First-principles data

monoclinic CSc6Se3 (P21/c, #14) / r2SCAN meta-GGA / conventional cell volume 383.2 Å³ / number of atoms in the cell 20
trigonal AgBa6Cu (P-31c, #163) / r2SCAN meta-GGA / unit cell volume (Z = 2) 864.0 Å³